First-principles data

When tetragonal ErCo2B2 in I4/mmm is calculated with r2SCAN, the ħω_p (intraband, unscreened) is 4.57 eV, the minimum unscreened plasma energy over polarizations is 4.10 eV, the first (lowest) plasmon energy is 14.85 eV, the percentage of solar radiation absorbed by an opaque slab is 47 %, the daylight transmission at 10 nm thickness is 31 % and the spectral width of the hyperbolic regime is 0.00 eV.